| formula | space group | case | functional | remark | result |
|---|---|---|---|---|---|
| HgSe0.238Te0.762 | P3221 | random alloy | HSE | - | calculated band gap with SOC 1.02 eV; calculated minimum direct band gap 1.24 eV; calculated band gap bowing parameter 0.11 eV |
| Li4PrEr3Te8 | R-3m, #166 | - | HSE | 4f levels left out | calculated band gap with SOC 1.22 eV |